First-principles data

| crystal | space group | method | result |
|---|---|---|---|
| lanthanum manganese oxide LaMn₂O₅ | Pbam | r2SCAN+U | vibrational entropy (50 K) 6.4 J/(mol K); vibrational entropy (100 K) 28.8 J/(mol K); vibrational entropy (200 K) 86.4 J/(mol K); vibrational entropy (298 K) 140.0 J/(mol K); vibrational entropy (600 K) 259.2 J/(mol K); vibrational entropy (1000 K) 356.0 J/(mol K) |
| intermetallic Ca₂Pt | P6̄2m | r²SCAN | energy above hull 20 meV/atom; cohesive energy 4.08 eV/atom; states at Fermi level 0.38 per eV per atom; unenhanced Sommerfeld coefficient 2.70 mJ/(mol K²); density 5.92 g/cm³; formation energy with spin-orbit coupling -0.765 eV/atom |